Calculated properties

Crystal  Space group  Functional  Result
tetragonal Zn₂InSb₂  #139  DFT-PBEsol  unit-cell volume (10 atoms) 237.0 Å³; volume per atom 23.70 Å³
trigonal SrAlSi₂  #164  DFT (r2SCAN)  unit-cell volume (Z = 2) 183.0 Å³
hexagonal Be₅Zr  #191  MS2  unit-cell volume (6 atoms) 61.57 Å³
hexagonal La₂Co₂I  #187  MACE-MPA-0 (machine-learned potential)  unit-cell volume 130.0 Å³; number of formula units Z 1
orthorhombic Pd₂GeSi  #26  PET-OMAD-S (machine-learned potential)  unit-cell volume 121.4 Å³; number of formula units Z 2
trigonal CaIr₂O₆  #162  DFT (r2SCAN)  unit-cell volume (9 atoms) 115.8 Å³
orthorhombic CsAgHfS₃  #63  hybrid DFT (HSE06)  unit-cell volume 613.4 Å³; number of atoms in the cell 24; volume per atom 25.56 Å³
tetragonal KNbO₃  #99  MACE-MPA-0 (machine-learned potential)  unit-cell volume 68.71 Å³; number of formula units Z 1
cubic ScAg₅  #216  DFT-PBEsol  unit-cell volume 434.3 Å³; number of atoms in the cell 24; volume per atom 18.10 Å³
cubic ScSi  #225  DFT (r2SCAN)  unit-cell volume (Z = 4) 163.6 Å³; volume per atom 20.45 Å³
tetragonal Li₆BiSb  #123  DFT (r2SCAN)  unit-cell volume 144.1 Å³; number of atoms in the cell 8
Hf4Fe3Rh  P4/mmm  DFT-PBEsol  unit-cell volume 123.3 Å³; number of formula units Z 1